compound  symmetry  theory  result
BaSr$_6$Zn$_2$ intermetallic  C2/m  DFT (r2SCAN)  elastic constant C$_{11}$ 29.6 GPa; elastic constant C$_{12}$ 8.0 GPa; elastic constant C$_{13}$ 6.6 GPa; elastic constant C$_{22}$ 32.4 GPa; elastic constant C$_{23}$ 5.3 GPa; elastic constant C$_{33}$ 29.8 GPa
palladium selenide (Pd$_3$Se$_4$)  Fd-3m  DFT (r2SCAN)  superconducting gap parameter Δ 0.029 meV; superconducting London penetration depth 84 nm; coherence length 1900 nm; electronic heat capacity coefficient renormalised by electron-phonon coupling 11 mJ/(K² mol of formula units); spin-summed density of states at the Fermi energy 0.46 per eV per atom; plasma frequency 2.8 eV